Simulation summary

r²SCAN+rVV10 predicts that Mg(OH)2 (P-3m1, No. 164) has an E_exfol of 35.2 meV/Å^2, an E_exfoliation of 60 meV per atom, a single-layer ionisation potential of 4.80 eV, a monolayer electron affinity χ of 0.74 eV and an overall nucleus-to-nucleus thickness of the 2D sheet of 3.97 Å.

r²SCAN+rVV10 gives InPaI6 (C2/m, No. 12) an E_exfol of 11.8 meV/Å^2, an E_exfoliation of 86 meV per atom and a single-layer ionisation potential of 5.84 eV.